{"compound": "TiIrPtNi", "space_group": "Pmmm", "method": "PBEsol", "unit cell volume (4 atoms) [Å³]": 53.73}
{"compound": "Sn2TeBr2", "space_group": "R-3m", "method": "r²SCAN+rVV10", "unit cell volume (hexagonal axes) [Å³]": 495.9, "number of atoms in the cell": 15, "volume per atom [Å³]": 33.06}
{"compound": "Mo₃Zn", "space_group": "Pm3̄n, No. 223", "method": "r²SCAN+rVV10", "unit cell volume (8 atoms) [Å³]": 119.4, "volume per atom [Å³]": 14.93}
{"compound": "MnNiAs", "space_group": "Pnma, No. 62", "method": "r2SCAN", "unit cell volume [Å³]": 166.3, "number of atoms in the cell": 12}
{"compound": "HfTaV₂C₄", "space_group": "C2/m, No. 12", "method": "PET-OMat-S (machine-learned potential)", "unit cell volume [Å³]": 167.0, "number of atoms in the cell": 16, "volume per atom [Å³]": 10.44}
{"compound": "PtCu₂", "space_group": "P2₁/m, No. 11", "method": "EAM (force field)", "unit cell volume [Å³]": 73.09, "number of atoms in the cell": 6, "volume per atom [Å³]": 12.18}
{"compound": "NiIr3Zn4", "space_group": "Im-3m", "method": "revTPSS", "unit cell volume [Å³]": 207.7, "number of formula units Z": 2}
{"compound": "AlBP₂", "space_group": "P4̄m2, No. 115", "method": "LDA", "unit cell volume (Z = 1) [Å³]": 61.88}
{"compound": "InAl₂As₃", "space_group": "P3m1, No. 156", "method": "LAK", "unit cell volume [Å³]": 153.4, "number of atoms in the cell": 6}
{"compound": "fcc iridium", "method": "r2SCAN", "unit cell volume (4 atoms) [Å³]": 57.02}
{"compound": "LaNi2NO5", "space_group": "P-1", "method": "r²SCAN+U", "unit cell volume (72 atoms) [Å³]": 905.0}
{"compound": "La₂YbY₂", "space_group": "R3̄m, No. 166", "method": "r2SCAN", "unit cell volume (hexagonal axes, 15 atoms) [Å³]": 540.5}